When TiZr₃S₈ in R-3m is calculated with optB86b-vdW, the unit cell volume (hexagonal axes) is 792.1 Å³ and the number of formula units Z is 3.

We ran GGA-PBE on NbPt₂ in Immm and found that its unit cell volume is 96.45 Å³ and its number of formula units Z is 2.

When Ti₂TaB₆ in P6/mmm is calculated with MS2, the unit cell volume (Z = 1) is 77.98 Å³.

We ran GGA-PBEsol on Cs₄AuI₂Cl in P2/m and found that its unit cell volume is 391.4 Å³, its number of formula units Z is 1 and its volume per atom is 48.93 Å³.

We ran r²SCAN on AgInW₂O₈ in P2/c and found that its unit cell volume is 303.5 Å³, its number of formula units Z is 2 and its volume per atom is 12.65 Å³.

We ran r2SCAN+U on MoPO₄ in Pnma and found that its unit cell volume is 289.2 Å³ and its number of formula units Z is 4.

We ran GGA-PBE on Mg2CdCu3O6 in P3m1 and found that its unit cell volume is 123.8 Å³, its number of formula units Z is 1 and its volume per atom is 10.31 Å³.

We ran PET-MAD-S 1.6+D3(BJ) (machine-learned potential) on Rb₂AgRhF₆ in Fm-3m and found that its unit cell volume (40 atoms) is 649.3 Å³ and its volume per atom is 16.23 Å³.